DFT results

Compound & Symmetry & Functional & Remark & Result \\
\hline
HfZr₂SiO₈ & Cmm2, no. 35 & HSEsol & - & theoretical smallest direct gap 4.055 eV \\
Bi₄S₄BrCl₃ & Pm, no. 6 & PBE+D3 & doubtful: it includes the strain energy of another functional's geometry & energy of mixing from BiSBr and BiSCl in the Pnma structure 1.819 meV/atom \\
ScTi6Ge & P-6m2 & DFT-r2SCAN & - & density 4.85 g/cm³; energy above competing phases 211 meV/atom; cohesive energy 4.59 eV/atom; states at Fermi level 0.88 per eV per atom \\
Th₂RuSi₃ & C222₁, no. 20 & DFT-r2SCAN & - & volume 20.6 Å³ per atom \\